AlGa₃In₂Sb₃As₃ (No. 8) was studied in MACE-MPA-0+D3(BJ) (machine-learned potential), where its unit cell volume (24 atoms) equals 658.5 Å³ and its volume per atom equals 27.44 Å³.
Zn₃V (No. 225) was studied in r2SCAN+D3(BJ)-ATM, where its unit cell volume equals 222.8 Å³ and its number of formula units Z equals 4.
Within DFT-r2SCAN, Zn₄NbZr₃ (No. 123) is found to have a unit cell volume (Z = 1) of 142.1 Å³.
Within DFT-r2SCAN, Hf2IrPd (C2/m) is found to have a unit cell volume (16 atoms) of 292.0 Å³.
GaLuO₃ (No. 140) was studied in SevenNet-0 (machine-learned potential), where its unit cell volume equals 218.3 Å³ and its number of formula units Z equals 4.
GaCsO₂ (No. 64) was studied in DFT-r2SCAN, where its unit cell volume (Z = 8) equals 616.6 Å³ and its volume per atom equals 19.27 Å³.
Within HSE12s+SOC, GaZn₂Ti (No. 123) is found to have a unit cell volume (Z = 1) of 60.00 Å³.
V₃Li₅O₈ (No. 10) was studied in r2SCAN+U, where its unit cell volume equals 137.3 Å³, its number of atoms in the cell equals 16 and its volume per atom equals 8.580 Å³.
Within DFT-HSE06, CaCu4Bi2 (R-3m) is found to have a unit cell volume (hexagonal axes, 21 atoms) of 419.1 Å³ and a volume per atom of 19.96 Å³.
Within DFT-r2SCAN, Cu₂Pt₃Nd (No. 191) is found to have a unit cell volume (Z = 1) of 102.4 Å³ and a volume per atom of 17.06 Å³.
CoTi₅Sb₉ (No. 85) was studied in DFT-PBE, where its unit cell volume equals 632.7 Å³ and its number of formula units Z equals 2.
cubic perovskite rubidium magnesium trifluoride was studied in PET-OMAD-S (machine-learned potential), where its unit cell volume (Z = 1) equals 66.97 Å³.
HfAg2 (P6/mmm) was studied in N12, where its unit cell volume (Z = 1) equals 54.19 Å³.
RaTeI (No. 100) was studied in DFT-r2SCAN, where its unit cell volume equals 1040 Å³ and its number of formula units Z equals 8.
HgMg₁₅Te₈S₈ (No. 5) was studied in HSEsol, where its unit cell volume equals 1744 Å³ and its number of atoms in the cell equals 64.
Within MACE-MPA-0 (machine-learned potential), PtHfSi (No. 44) is found to have a unit cell volume of 201.2 Å³ and a number of formula units Z of 4.